Task: estimate the r2SCAN meta-GGA result for Cr3Si-type V3Pt.
Answer: conventional cell volume 110.2 Å³ and number of atoms in the cell 8

Q: What does EAM (force field) give for AuAgCu2 in P4/mmm?
A: The unit cell volume is 58.35 Å³, the number of formula units Z is 1 and the volume per atom is 14.59 Å³.

Q: What does DFT-LDA give for HfPdNiGa in F-43m?
A: The unit cell volume (16 atoms) is 229.7 Å³.

Q: What does DFT (PBEsol) give for W5Ti3 in R32?
A: The unit cell volume (hexagonal axes, 24 atoms) is 380.6 Å³ and the volume per atom is 15.86 Å³.